| Compound | Symmetry | Case | Theory | Remark | Result |
|---|---|---|---|---|---|
| BiCaF6 | R-3, #148 | - | DFT (r2SCAN) | - | average phonon frequency 216 cm-1; Debye temperature from the mean phonon frequency 415 K; width of the largest phonon bandgap 73 cm-1; zero-point vibrational energy 40.3 meV per atom; constant-volume specific heat capacity at 298 K 0.488 kJ/(kg K) |
| TiSi2(010) (Cmcm)/InAs(110) (F-43m) | - | - | r2SCAN+rVV10 with HSE06 band edges | this method failed a lab check: a barrier's change between two metals on one substrate | n-type barrier height -0.353 eV; p-type barrier height 0.644 eV |
| CuDyOSe | P4/nmm, #129 | free holes | r2SCAN + spin-orbit coupling | - | thermoelectric power at 300 K and a carrier density of 1e+18 cm⁻³ 525 uV/K; thermoelectric power at 300 K and a carrier density of 1e+19 cm⁻³ 334 uV/K; thermoelectric power at 300 K and a carrier density of 1e+20 cm⁻³ 177 uV/K; thermoelectric power at 300 K and a carrier density of 1e+21 cm⁻³ 67 uV/K |
| AlIrVTi | F-43m, #216 | - | DFT (r2SCAN) | - | C11 318 GPa; C12 131 GPa; C44 141 GPa |
| CaRuO4 | Pbcn | - | DFT (r2SCAN) | - | maximum phonon wavenumber 829 cm-1; average phonon frequency 359 cm-1; Debye temperature from the mean phonon frequency 688 K; width of the largest phonon bandgap 125 cm-1; zero-point vibrational energy 66.7 meV per atom; constant-volume specific heat capacity at 298 K 0.556 kJ/(kg K) |
| Mn2NbTi2 | Cmcm, #63 | - | DFT (r2SCAN) | - | E_f -0.04 eV/atom |
| Zn4Er3Si4 | P-6m2, #187 | - | a learned potential, on a structure that the potential relaxed and DFT didn't | - | V_MLIP (MLIP-relaxed geometry, not DFT-relaxed) 18.74 Å³/atom; MLIP formation energy (MLIP-relaxed structure, no DFT relaxation) -0.448 eV/atom; ML-potential decomposition energy (negative if stable, structure relaxed by the potential and not by DFT) 65 meV per atom |
| BeCdSeS | Cc, #9 | carriers: holes | HSE06 with spin-orbit coupling where it matters, averaged at 300 K, over all directions | - | avg. mh* at the HSE06 level 0.49 m0 |
| Au3Mn5 | P4/mmm, #123 | - | DFT-PBEsol | not the ground state | net magnetization 2.17 μ_B/atom |
| YBO2Se | Cmc21 | interstitial H | r2SCAN with HSE06 band edges | - | charge-state transition level (+1/−1) referenced to the VBM 1.21 eV; charge-state transition level (+1/−1) under the CBM 2.07 eV |
| In2Ca3As4 | Pnnm, #58 | neutral In monovacancy (VIn), In-rich limit | r2SCAN+rVV10 | - | defect formation energy without geometry optimisation 3.35 eV |
| Au3Y3Sb4 | I-43d, #220 | temperature: 300, bands: hse06, carriers: electrons, doping: 19 | AMSET without the carriers' screening of phonons (r2SCAN's bands fitted to HSE06's, with spin-orbit coupling) | - | μe (AMSET, 300 K) 324 cm²/Vs; electron mobility μe at 300 K along the second-highest-mobility axis (AMSET) 324 cm²/Vs; polar optical phonon (POP) fraction of intrinsic electron scattering at 300 K 94 %; polar optical phonon scattering rate of electrons in the pure crystal at 300 K 16.6 per ps; AMSET carrier mobility at an n-type doping level of 10¹⁹ cm⁻³ and T = 300 K 253 cm²/Vs; n-type electrical conductivity from AMSET at a carrier density of 10¹⁹ cm⁻³ and T = 300 K 405 S/cm |
| C2H5ClCuO4 | P2_1/c, #14 | - | r2SCAN+rVV10 | - | depth of the other spin channel's band edge below the valence band maximum 0.11 eV; fully spin-polarised energy range at the bottom of the conduction band 3.28 eV |
| CuLuO2 | P6_3/mmc, #194 | T = 600 K | DFT (r2SCAN) | - | cubic anharmonic force as a percentage of the harmonic force at classical thermal displacements 27; Γ_4ph as a percentage of Γ_total for heat-carrying phonons 22; percentage contribution of tunneling to thermal conductivity 2 |
| Al24MnCr | C2/m, #12 | - | DFT (r2SCAN) | - | principal component of the electric field gradient at the chromium site -0.29 ×10²¹ V/m²; EFG asymmetry parameter η at the Cr site 0.01; modulus of the chromium nuclear quadrupole coupling e²Qq/h 1.04 MHz; highest Cr NQR frequency 0.518 MHz |
| Ti6SeO5 | P-62m, #189 | (10-10)-plane biaxial strain: -1% | DFT-PBEsol | without LO-TO splitting | highest phonon wavenumber at q = 0 (without LO–TO splitting) 507 cm-1 |
| InVSbO6 | C2/c | - | r2SCAN+U | - | C44 75.1 GPa; C55 81.2 GPa; C66 99.3 GPa; C15 -2.9 GPa; C25 7.5 GPa; C35 3.2 GPa |
| RuNi5V2 | Pbam, #55 | - | DFT (r2SCAN) | - | average Bader volume of V 9.1 Å3; average Bader volume of Ni 11.4 Å3; average Bader volume of Ru 15.1 Å3 |
| Ni3FeTb4C3 | Ama2, #40 | - | DFT (r2SCAN) | - | volume 16.3 Å³/atom |
| interface between Hf3Ir and a-SiO2 | - | - | r2SCAN with HSE06 band edges | a learned potential made the glass; doubtful | p-type barrier height 5.597 eV |
| Ba3SrI4Br4 | Pm | - | DFT-PBEsol | - | theoretical band gap 3.31 eV |
| CaLaNi6Pd2B2 | P6/mmm | - | DFT (r2SCAN) | - | partial DOS of Ca 3d states at EF per eV and Ca atom 0.088; partial DOS of La 5d states at EF per eV and La atom 0.21; partial DOS of La 4f states at EF per eV and La atom 0.034; partial DOS of Ni 3d states at EF per eV and Ni atom 0.21; partial DOS of Pd 4d states at EF per eV and Pd atom 0.15; partial DOS of B 2p states at EF per eV and B atom 0.14 |
| RbNdP4O12 (rubidium neodymium tetraphosphate) | C2/c, #15 | - | DFT (r2SCAN) | 4f levels left out | energy above hull (E_hull) 0.0 meV per atom; ρ_calc 3.59 g cm⁻³ |
| FeNb3Y2Ge4 | C222, #21 | - | v2-sregTM | - | density of states N(E) averaged over approximately EF ± 0.2 eV 0.462 states/eV per atom; spin polarization P close to the Fermi level 35.03 %; largest atomic spin magnetic moment 2.476 μ_B |
| Ni2MoTa3B4 | Cm, #8 | - | DFT (r2SCAN) | - | bulk modulus B 295 GPa |
| K2Pb(BO3)2 | R-3m | - | DFT (r2SCAN) | - | mean Bader effective charge QB of K 0.86 e; mean Bader effective charge QB of Pb 2.32 e; mean Bader effective charge QB of B 2.41 e; mean Bader effective charge QB of O -1.48 e |
| CuLi2Sb | F-43m, #216 | - | DFT (r2SCAN) | - | per-axis rms displacement of Li atoms from equilibrium at 298 K 0.144 Å; per-axis rms displacement of Cu atoms from equilibrium at 298 K 0.121 Å; per-axis rms displacement of Sb atoms from equilibrium at 298 K 0.091 Å |
| Fe3P2O10H2 | P2_1/c, #14 | - | r2SCAN+U | - | AFM–PM transition temperature TN 138 K; MFA critical temperature Tc 239 K; paramagnetic Curie temperature θp -115 K; magnon band width 37 meV; fastest spin-wave speed 9.2 km/s; spin-wave velocity along the slowest direction 4.6 km/s |
| hübnerite (manganese tungstate) | - | - | r2SCAN+U | - | heat capacity per unit mass at 300 K 0.375 kJ/(kg K) |
| Fm-3m ScAs(100) on P63/mmc LaSeF(10-10) | - | - | r2SCAN+rVV10 | this method failed a lab check: work of separation | ideal work of separation 0.56 J m-2 |
| TeSe | P1, #1 | interstitial Zn atom (Zn_i) | the study of a defect (r2SCAN+rVV10, against HSE06's band edges) | - | ΔHf of the defect at EF = E_VBM + Eg/2 in its most favorable growth limit 2.03 eV; midgap interstitial formation energy E_form relative to the elemental phase 0.38 eV |
| CoSb2O3Br2 | P-1, #2 | - | r2SCAN+U+rVV10 | - | net magnetization 0.00 μ_B/atom |